Computed values

Crystal, Space group, measured, Method, Result
wurtzite BP, -, "BP (zincblende, F-43m): band gap 2.1 eV (300 K)", LDA, theoretical band gap 0.9 eV
BaMn₂P₄Sr, "Amm2, #38", -, r2SCAN, theoretical least direct gap 0.53 eV
EuYbAg2Sb2, P3m1, -, r2SCAN, shear modulus 29 GPa; Young's modulus 74 GPa
MoS₂Se₂W, "P-6m2, #187", -, r²SCAN+D4, mean electron effective mass 0.63 m_e